Computed values

Within r2SCAN meta-GGA, Co3Ni3PdPt in Fmmm, #69 (remark: another spin order may be lower) is found to have a magnetic moment of 8.97 μB per formula unit.